DFT results

When MoNb$_{4}$ (space group #87) is calculated with SevenNet-l3i5 (machine-learned potential), the unit-cell volume (10 atoms) is 178.9 Å³.
When GeIn$_{2}$Te (space group #122) is calculated with r²SCAN+rVV10, the unit-cell volume (16 atoms) is 515.4 Å³.
When CuLuTe$_{5}$Zn$_{3}$ (space group #156) is calculated with DFT-r2SCAN, the unit-cell volume is 280.9 Å³, the number of atoms in the cell is 10 and the volume per atom is 28.09 Å³.
When HgLiO$_{4}$P (space group #82) is calculated with DFT-r2SCAN, the unit-cell volume (14 atoms) is 190.0 Å³.
We ran DFT-PBE on Co$_{3}$Fe (space group #221) and found that its unit-cell volume (Z = 1) is 44.44 Å³.
When Al$_{3}$AsGaP$_{3}$ (space group #25) is calculated with OFR2, the unit-cell volume is 166.8 Å³ and the number of formula units Z is 1.
When Cd$_{3}$HgS$_{3}$Te (space group #25) is calculated with DFT-r2SCAN, the unit-cell volume is 221.9 Å³, the number of atoms in the cell is 8 and the volume per atom is 27.74 Å³.
When CuRb$_{5}$Sb$_{2}$ (space group #166) is calculated with DFT-PBEsol, the unit-cell volume (hexagonal axes, 24 atoms) is 928.3 Å³.
When AsLiO$_{4}$Zn (space group #62) is calculated with DFT-r2SCAN, the unit-cell volume (28 atoms) is 304.1 Å³.
When MnGe2 (space group I4/mmm) is calculated with MS-B86bl, the unit-cell volume is 81.33 Å³ and the number of atoms in the cell is 6.
When gold (space group #229) is calculated with r²SCAN+rVV10, the unit-cell volume is 34.76 Å³ and the number of atoms in the cell is 2.
We ran revTPSS on erbium aluminium garnet (space group #230) and found that its unit-cell volume is 1715 Å³ and its number of formula units Z is 8.
When AsSb$_{3}$ (space group #25) is calculated with r²SCAN+rVV10, the unit-cell volume (4 atoms) is 113.2 Å³.
When Cl$_{6}$RaSn (space group #148) is calculated with PET-MAD-S 1.6 (machine-learned potential), the unit-cell volume (hexagonal axes) is 664.4 Å³ and the number of atoms in the cell is 24.
When C$_{18}$H$_{16}$F$_{4}$N$_{2}$ (space group #2) is calculated with r²SCAN+rVV10, the unit-cell volume (80 atoms) is 753.6 Å³.
We ran DFT-r2SCAN on Ir$_{4}$MgTh (space group #216) and found that its unit-cell volume (Z = 4) is 426.7 Å³.
We ran DFT-r2SCAN on dimagnesium nickel tetrahydride (space group #12) and found that its unit-cell volume (28 atoms) is 258.2 Å³.
We ran B3LYP+SOC on Cl$_{6}$Na$_{2}$SnSr (space group #146) and found that its unit-cell volume (hexagonal axes, 30 atoms) is 896.8 Å³.
We ran rVV10 on alpha-N (space group Pa-3) and found that its unit-cell volume (8 atoms) is 162.1 Å³.
When MgBi2F8 (space group C2/m) is calculated with DFT-r2SCAN, the unit-cell volume (22 atoms) is 313.8 Å³ and the volume per atom is 14.26 Å³.
When HfZr2NbO8 (space group P-4m2, No. 115) is calculated with DFT-PBE, the unit-cell volume (Z = 1) is 134.6 Å³ and the volume per atom is 11.22 Å³.
When Ba3SnS4 (space group Pmm2) is calculated with r²SCAN+rVV10, the unit-cell volume (Z = 1) is 246.0 Å³ and the volume per atom is 30.75 Å³.
When CaMg$_{5}$Pt$_{6}$ (space group #65) is calculated with PET-MAD-S 1.6 (machine-learned potential), the unit-cell volume is 393.6 Å³ and the number of formula units Z is 2.
We ran DFT-PBEsol on Li$_{3}$Lu$_{3}$S$_{5}$Se (space group #8) and found that its unit-cell volume is 459.4 Å³ and its number of formula units Z is 2.
When Nb2O5 (space group P21/m) is calculated with optB88-vdW, the unit-cell volume (Z = 2) is 178.6 Å³.
We ran DFT-HSE06 on Al$_{6}$CuRu (space group #225) and found that its unit-cell volume is 460.5 Å³ and its number of atoms in the cell is 32.
We ran DFT-PBEsol on InRh$_{4}$V$_{4}$Zn$_{3}$ (space group #107) and found that its unit-cell volume is 333.3 Å³ and its number of formula units Z is 2.
When NiO$_{5}$Sr$_{2}$Tl (space group #123) is calculated with DFT-r2SCAN, the unit-cell volume (9 atoms) is 120.2 Å³.
We ran DFT-r2SCAN on YOs4Si2 (space group P42/mnm) and found that its unit-cell volume is 217.6 Å³, its number of atoms in the cell is 14 and its volume per atom is 15.54 Å³.
We ran r²SCAN+rVV10 on YCuAl (space group C2/m) and found that its unit-cell volume is 229.2 Å³, its number of atoms in the cell is 12 and its volume per atom is 19.10 Å³.
We ran PET-OMat-S (machine-learned potential) on inverse Heusler CoMn$_{2}$Si (space group #216) and found that its unit-cell volume (Z = 4) is 178.4 Å³ and its volume per atom is 11.15 Å³.
We ran DFT-r2SCAN on As$_{4}$SiSnZn$_{2}$ (space group #82) and found that its unit-cell volume is 373.1 Å³, its number of formula units Z is 2 and its volume per atom is 23.32 Å³.